Crystal & Symmetry & System & Functional & Remark & Mask's difference in best focus between two pitches [nm] & Thickness for an optical density of 3 at 193 nm [nm] & Contrast of the mask's dense lines [%] & Film's refractive index n at 193 nm & Film's extinction coefficient k at 193 nm \\
\hline
Ti$_{5}$Sc$_{3}$N$_{8}$ & R$\bar{3}$m, no. 166 & gap: HSE06 & an index that was given by hand & with an index that was given by hand & 11.4 & 59 & 93.9 & 1.20 & 1.88 \\